compound & symmetry & method & reflectivity at 450 nm [%] & reflectivity at 550 nm [%] & reflectivity at 633 nm [%] & reflectivity at 650 nm [%] \\
\hline
tetragonal Zr$_2$TaRu$_5$Si$_2$ & P4/mbm, #127 & r2SCAN & 54 & 52 & 52 & 52 \\